Simulation summary

[vdW-DF-cx] CaPdP (P63/mmc, #194): volume of the conventional unit cell (Z = 2) = 118.0 Å³
[PBE] ilmenite cobalt(II) titanate: unit cell volume (hexagonal axes, 30 atoms) = 310.8 Å³
[PET-MAD-S 1.6+D3(BJ) (machine-learned potential)] Mg3ZnTe4 (I-42m, #121): unit cell volume = 508.1 Å³, number of atoms in the cell = 16
[r2SCAN] Ta16Cu2Au2Al3Ga (I422, #97): cell volume = 817.6 Å³, number of atoms in the cell = 48, volume per atom = 17.03 Å³